Simulation summary

According to r2SCAN+rVV10, Ag2Bi2Cs3Li in C2/m has an energy relative to the most stable decomposition products of 22 meV per atom.

At the DFT (r2SCAN) level, Ni9H in I4/mmm shows an energy relative to the most stable decomposition products of 18 meV per atom, an E_coh of 4.41 eV atom⁻¹ and a density of states at the Fermi level of 1.14 per eV per atom.

At the DFT (r2SCAN) level, ClLi3NNi in Pmm2 shows an energy relative to the most stable decomposition products of 33 meV per atom.